First-principles data

r2SCAN+rVV10 gives C₄H₄Li₂O₆ in P2₁/c an E_hull of 128 meV atom⁻¹, an E_coh per atom of 4.96 eV atom⁻¹ and a density ρ of 1.95 g cm⁻³.
r2SCAN+rVV10 gives cesium potassium calcium bromide (Cs₂KCa₂Br₇) in I4/mmm an E_hull of 43 meV atom⁻¹, an E_coh per atom of 3.61 eV atom⁻¹ and a density ρ of 3.44 g cm⁻³.
DFT (r2SCAN) predicts that Cu2CdSiTeS3 in Cm has an E_hull of 58 meV atom⁻¹, an E_coh per atom of 3.58 eV atom⁻¹, a density ρ of 4.83 g cm⁻³ and a DFT+SOC formation energy of -0.498 eV atom⁻¹.
r2SCAN+rVV10 predicts that NiP₂Se₆ in C2 has an E_hull of 45 meV atom⁻¹, an E_coh per atom of 3.27 eV atom⁻¹ and a density ρ of 4.68 g cm⁻³.
r2SCAN+U predicts that F₁₁Fe₆O in P1 has an E_hull of 23 meV atom⁻¹ and a density ρ of 4.30 g cm⁻³.
r2SCAN+rVV10 gives Cl₈S₉Ta₄ in I4mm an E_hull of 21 meV atom⁻¹, an E_coh per atom of 4.58 eV atom⁻¹, a density ρ of 4.10 g cm⁻³ and a DFT+SOC formation energy of -1.173 eV atom⁻¹.
r2SCAN+U predicts that magnesium zinc iron oxide (MgZnFe₄O₈) in R3m has an E_hull of 7 meV atom⁻¹ and a density ρ of 4.92 g cm⁻³.
DFT (r2SCAN) gives SrC2-II in C2/c an E_hull of 7 meV atom⁻¹, an E_coh per atom of 5.82 eV atom⁻¹ and a density ρ of 3.21 g cm⁻³. Experiment gives SrC2 (I4/mmm) a density of 3.19 g/cm³ (pycnometry).
r2SCAN+rVV10 gives barium iron selenide (BaFe₂Se₃) in Pm an E_hull of 0.0 meV atom⁻¹, an E_coh per atom of 4.45 eV atom⁻¹ and a density ρ of 5.44 g cm⁻³.
r2SCAN+rVV10 predicts that magnesium selenide (MgSe) in R3̄m has an E_hull of 146 meV atom⁻¹, an E_coh per atom of 3.59 eV atom⁻¹ and a density ρ of 2.95 g cm⁻³. Experimentally, MgSe (phase not stated) has a cohesive energy of 662 kJ/mol (heats of formation). Experimentally, MgSe (rock salt, Fm-3m) has a density of 4.21 g/cm³.
DFT (r2SCAN) gives cesium copper fluoride (CsCuF₃) in I4/mcm an E_hull of 0.0 meV atom⁻¹, an E_coh per atom of 3.80 eV atom⁻¹ and a density ρ of 5.15 g cm⁻³.
r2SCAN+rVV10 predicts that LaRbSe₄Si in P2₁ has an E_hull of 0.0 meV atom⁻¹, an E_coh per atom of 4.47 eV atom⁻¹ and a density ρ of 4.52 g cm⁻³.
DFT (r2SCAN) gives Tl2AcPu3O12 in R-3m an E_hull of 79 meV atom⁻¹, an E_coh per atom of 5.34 eV atom⁻¹ and a density ρ of 8.37 g cm⁻³.
r2SCAN+U gives Cl₂F₄MnRb₂ in I4/mmm an E_hull of 23 meV atom⁻¹ and a density ρ of 3.44 g cm⁻³.
DFT (r2SCAN) predicts that KO₈PSb₂ in C2/c has an E_hull of 0.0 meV atom⁻¹, an E_coh per atom of 4.60 eV atom⁻¹, a density ρ of 4.46 g cm⁻³ and a DFT+SOC formation energy of -1.920 eV atom⁻¹.
r2SCAN+rVV10 gives lithium beryllium bromide (LiBeBr₃) in P2₁/m an E_hull of 45 meV atom⁻¹, an E_coh per atom of 3.33 eV atom⁻¹ and a density ρ of 3.56 g cm⁻³.
DFT (r2SCAN) predicts that sodium oxide (NaO₂) in Pnnm has an E_hull of 0.0 meV atom⁻¹, an E_coh per atom of 3.11 eV atom⁻¹ and a density ρ of 2.31 g cm⁻³. As measured, NaO2 (Pnnm) has a density of 2.25 g/cm³ (marcasite type (III), below -77 C).
DFT (r2SCAN) gives strontium yttrium gallium oxide (SrYGa₃O₇) in Cmm2 an E_hull of 30 meV atom⁻¹, an E_coh per atom of 5.53 eV atom⁻¹ and a density ρ of 5.01 g cm⁻³.
r2SCAN+U gives cesium magnesium molybdenum fluoride (Cs₂Mg₃MoF₁₂) in C2/m an E_hull of 36 meV atom⁻¹ and a density ρ of 3.86 g cm⁻³.
r2SCAN+U predicts that B₂Li₃NiO₆ in P1̄ has an E_hull of 79 meV atom⁻¹ and a density ρ of 2.80 g cm⁻³.
r2SCAN+U+rVV10 gives potassium lithium vanadium chloride (KLi₂VCl₆) in R3̄ an E_hull of 13 meV atom⁻¹ and a density ρ of 2.16 g cm⁻³.
r2SCAN+U predicts that rubidium cerium chromium oxide (RbCeCr₂O₈) in C2/m has an E_hull of 59 meV atom⁻¹ and a density ρ of 3.34 g cm⁻³.
DFT (r2SCAN) gives Cl₂Cu₅O₁₂Se₄ in P2₁/c an E_hull of 0.0 meV atom⁻¹, an E_coh per atom of 3.67 eV atom⁻¹ and a density ρ of 4.33 g cm⁻³.
r2SCAN+rVV10 predicts that AuCl₃S in C2/c has an E_hull of 87 meV atom⁻¹, an E_coh per atom of 2.46 eV atom⁻¹, a density ρ of 3.81 g cm⁻³ and a DFT+SOC formation energy of -0.292 eV atom⁻¹.
r2SCAN+rVV10 gives HoBiBr6 in C2 (remark: 4f levels left out) an E_hull of 0.0 meV atom⁻¹, a density ρ of 5.12 g cm⁻³ and a DFT+SOC formation energy of -1.428 eV atom⁻¹.
r2SCAN+rVV10 predicts that Ga₄HgSb₄Te in R3m has an E_hull of 15 meV atom⁻¹, an E_coh per atom of 2.85 eV atom⁻¹, a density ρ of 6.15 g cm⁻³ and a DFT+SOC formation energy of -0.196 eV atom⁻¹.
r2SCAN+U gives F₈Sb₂V in C2/c an E_hull of 107 meV atom⁻¹, a density ρ of 3.75 g cm⁻³ and a DFT+SOC formation energy of -2.559 eV atom⁻¹.
r2SCAN+rVV10 gives Au₃NbSe₂Te₂ in Cmm2 an E_hull of 129 meV atom⁻¹, an E_coh per atom of 3.87 eV atom⁻¹, a density ρ of 8.02 g cm⁻³ and a DFT+SOC formation energy of -0.288 eV atom⁻¹.
r2SCAN+rVV10 predicts that sodium cadmium telluride (Na₂CdTe₂) in Ibam has an E_hull of 27 meV atom⁻¹, an E_coh per atom of 2.58 eV atom⁻¹, a density ρ of 4.48 g cm⁻³ and a DFT+SOC formation energy of -0.851 eV atom⁻¹.
DFT (r2SCAN) gives LiSr2GeH in P21/m an E_hull of 38 meV atom⁻¹, an E_coh per atom of 2.83 eV atom⁻¹ and a density ρ of 3.55 g cm⁻³.
DFT (r2SCAN) predicts that rubidium lead oxide (Rb₂Pb₂O₃) in I2₁3 has an E_hull of 0.0 meV atom⁻¹, an E_coh per atom of 3.63 eV atom⁻¹, a density ρ of 6.25 g cm⁻³ and a DFT+SOC formation energy of -1.340 eV atom⁻¹.
DFT (r2SCAN) predicts that Bi3ScO6 in R-3 has an E_hull of 59 meV atom⁻¹, an E_coh per atom of 4.66 eV atom⁻¹, a density ρ of 7.95 g cm⁻³ and a DFT+SOC formation energy of -1.734 eV atom⁻¹.